Computed values

CsH₂I₄Na [I422, no. 97]
functional: HSE06
unit-cell volume: 614.6 Å³
number of atoms in the cell: 16

SiO2 [Pnnm]
functional: r2SCAN
cell volume: 376.1 Å³
number of atoms in the cell: 24
volume per atom: 15.67 Å³

Hf₂O₈TiZr [P4̄2m, no. 111]
functional: PW91
volume of the unit cell (12 atoms): 132.2 Å³

Li₈N₂Te [I4₁md, no. 109]
functional: r2SCAN
cell volume: 537.7 Å³
number of formula units Z: 4
volume per atom: 12.22 Å³

WZnAl2 [I-4m2]
functional: HSE06
unit cell volume (Z = 2): 116.7 Å³

SbTl [Pm3̄m, no. 221]
functional: r2SCAN+rVV10
unit cell volume: 56.98 Å³
number of atoms in the cell: 2

F₂Gd₂O₄TeY₂ [R3̄m, no. 166]
functional: r2SCAN
unit cell volume (hexagonal axes, 33 atoms): 529.6 Å³

Cl₉NW₂ [P2₁/c, no. 14]
functional: r2SCAN+rVV10
volume of the conventional unit cell: 1183 Å³
number of formula units Z: 4

CdTe₂Zn [R3m, no. 160]
functional: bond-order (force field)
unit cell volume (hexagonal axes): 736.2 Å³
number of formula units Z: 6

Li₂PbSe₃Sn [Cm, no. 8]
functional: optB88-vdW
conventional cell volume (Z = 2): 362.5 Å³
volume per atom: 25.89 Å³

Al₂FeRu [P4/mmm, no. 123]
functional: PBEsol
cell volume: 49.75 Å³
number of formula units Z: 1

CaRuO3 [P6322]
functional: PBEsol
unit-cell volume (Z = 2): 131.0 Å³